Calculated properties

Task: estimate the vdW-DF-cx result for Ag2Nb(S2)(P2S6) (Pnma).
Answer: unit cell volume (Z = 8) 2149 Å³ and volume per atom 20.66 Å³

Q: What does r2SCAN+SOC give for PbGaZn₂Li (I4̄m2, no. 119)?
A: The unit cell volume is 211.7 Å³ and the number of formula units Z is 2.

Task: estimate the GGA-PBE result for NaCl-type HfC.
Answer: cell volume 99.85 Å³ and number of atoms in the cell 8

Task: estimate the PET-MAD-S 1.6 (machine-learned potential) result for GaAlRh₂Y (Fmm2, no. 42).
Answer: unit-cell volume (20 atoms) 352.1 Å³ and volume per atom 17.60 Å³

Task: estimate the GGA-PBE result for rocksalt HfN.
Answer: volume of the unit cell 94.73 Å³ and number of formula units Z 4

Q: What does r²SCAN give for TiCsO₆I (C2, no. 5)?
A: The cell volume is 315.2 Å³ and the number of formula units Z is 2.

Q: What does DFT-LDA give for SnSrO₂ (P4mm, no. 99)?
A: The unit-cell volume (Z = 1) is 63.58 Å³ and the volume per atom is 15.90 Å³.

Q: What does r2SCAN+rVV10 give for KTeS₃ (P1̄, no. 2)?
A: The unit cell volume (10 atoms) is 281.7 Å³.

Q: What does GGA-PBEsol give for CoPt2Al2 (Imm2)?
A: The unit cell volume (10 atoms) is 136.1 Å³ and the volume per atom is 13.61 Å³.

Task: estimate the r²SCAN result for Al₂GaAg₂ (P2/m, no. 10).
Answer: unit cell volume 89.53 Å³, number of formula units Z 1 and volume per atom 17.91 Å³

Q: What does GGA-PBE give for beta-ZrSi?
A: The unit cell volume (8 atoms) is 141.7 Å³.

Task: estimate the SevenNet-l3i5 (machine-learned potential) result for Sn₂AgAu (P3m1, no. 156).
Answer: conventional cell volume 286.5 Å³, number of atoms in the cell 12 and volume per atom 23.88 Å³

Task: estimate the r²SCAN result for SnHgYK (F4̄3m, no. 216).
Answer: unit cell volume (16 atoms) 465.8 Å³

Q: What does WC give for BaFCl (P4/nmm, no. 129)?
A: The unit cell volume is 133.4 Å³, the number of atoms in the cell is 6 and the volume per atom is 22.23 Å³.

Task: estimate the GGA-PBEsol result for ScSbO₄ (P2₁/c, no. 14).
Answer: conventional cell volume (12 atoms) 142.1 Å³ and volume per atom 11.84 Å³

Task: estimate the GFN1-xTB (tight binding) result for GeSi₇ (P4̄m2, no. 115).
Answer: volume of the unit cell 178.0 Å³ and number of formula units Z 1

Task: estimate the r²SCAN result for Mo₉Ge (P2₁/c, no. 14).
Answer: unit cell volume 619.2 Å³ and number of atoms in the cell 40

Task: estimate the HSE12s result for Lu₂YLa₃Se₃S₃ (Cm, no. 8).
Answer: volume of the unit cell (Z = 2) 574.5 Å³

Task: estimate the r²SCAN result for Li4Nb4S7O (Cm).
Answer: unit-cell volume (Z = 2) 484.2 Å³

Task: estimate the vdW-DF-cx result for Ir₃Nb (Pm3̄m, no. 221).
Answer: conventional cell volume (4 atoms) 58.92 Å³

Q: What does PET-MAD-S 1.6 (machine-learned potential) give for PdSr₂RaO₅ (Immm, no. 71)?
A: The volume of the unit cell (18 atoms) is 280.9 Å³ and the volume per atom is 15.60 Å³.

Task: estimate the PET-MAD-S 1.6 (machine-learned potential) result for Pb₂RbCsI₆ (P4/mmm, no. 123).
Answer: cell volume 508.7 Å³ and number of formula units Z 1

Task: estimate the r2SCAN+rVV10 result for Zn₄RhGd (P6̄m2, no. 187).
Answer: unit-cell volume (6 atoms) 99.18 Å³

Q: What does HSE give for Cu₂GeSe₃ (Cm, no. 8)?
A: The volume of the unit cell (Z = 4) is 528.6 Å³.